Simulation summary

Formula  Method  Remark  Static relative permittivity of the film normal to the interface
pyrochlore-type La2Zr2O7(110) on a CaF2-type NiSi2(110) substrate  r²SCAN+rVV10  this method missed its lab check  28.0